Simulation summary

Crystal & Space group & Theory & Volume-normalized absorption cross section of a small nanosphere in water (400–700 nm) [μm²/μm³] & Volume-normalized absorption cross section of a small nanosphere in water (700–1350 nm) [μm²/μm³] \\
\hline
Ni8ZnSi2 & C2/m & DFT (r2SCAN) & 22 & 4.8 \\
SrAgAu2Al & I-4m2 & DFT (r2SCAN) & 30 & 4.6 \\
Ca₂Ni₃AuGe₄ & P4̄m2 & DFT (r2SCAN) & 28 & 5.3 \\
Ag4InBi & F-43m & DFT (r2SCAN) & 13 & 4.5 \\
Ba₃Mg₂Ag₇ & R3̄m & DFT (r2SCAN) & 33 & 4.1 \\
Y₂GeSb & Cmcm & r2SCAN+rVV10 & 12 & 6.7 \\
VMoGaC & P-3m1 & DFT (r2SCAN) & 12 & 5.0 \\
LaTiAlGe2 & I-4m2 & DFT (r2SCAN) & 13 & 4.3 \\
LaZn₄ & I4/mmm & DFT (r2SCAN) & 23 & 5.1 \\
MgPd₉Ga₂ & P4/mmm & DFT (r2SCAN) & 14 & 5.0 \\
BaPd4Al8 & I4/mmm & DFT (r2SCAN) & 15 & 5.0 \\
Hf₂Ge & I4/mcm & DFT (r2SCAN) & 13 & 5.5 \\
SrAgAuGa2 & Imm2 & DFT (r2SCAN) & 19 & 4.9 \\
TaPdAl₂ & P4/mmm & DFT (r2SCAN) & 13 & 4.9 \\
HfZrNiSi2 & C2/m & DFT (r2SCAN) & 14 & 5.1 \\
CaY2Mg6 & P6/mmm & DFT (r2SCAN) & 26 & 6.1 \\
ZrMnSi2 & Immm & DFT (r2SCAN) & 13 & 4.8 \\
BaPd8P4 & I4/m & DFT (r2SCAN) & 26 & 5.2 \\
UCdBi₂ & P4/mmm & r2SCAN+rVV10 & 17 & 4.6 \\
BaSr2Mg2Ga2 & R-3m & DFT (r2SCAN) & 23 & 5.4 \\
Ca₂Ni₃IrGa₄ & P4̄m2 & DFT (r2SCAN) & 23 & 4.4 \\
Y₆Rh₂AsTe₃ & C2/m & r2SCAN+rVV10 & 12 & 8.8 \\
Pd₂Pt₈Ga & C2/m & DFT (r2SCAN) & 13 & 2.5 \\
Ca3Pt2As3 & Cmcm & DFT (r2SCAN) & 15 & 6.2 \\